First-principles data

Calculations on Ta$_8$Fe (space group I4/mmm) with r2SCAN yield a mean spins within spheres (Fe) of 1.80 μB.
With r2SCAN, we obtain for Ti3VPd (space group Ima2) a mean spins within spheres (V) of 0.30 μB.